* MnUSe3 (Cmcm): r2SCAN VB1–VB2 splitting in the spin channel of the VBM 0.01 eV
* MgMnInCl5 (C2/c): r2SCAN+U+rVV10 VB1–VB2 splitting in the spin channel of the VBM 0.10 eV
* LiGdAuAl (F-43m, no. 216): r2SCAN VB1–VB2 splitting in the spin channel of the VBM 0.29 eV
* FrFeTe2 (Immm, no. 71): r2SCAN+rVV10 VB1–VB2 splitting in the spin channel of the VBM 0.19 eV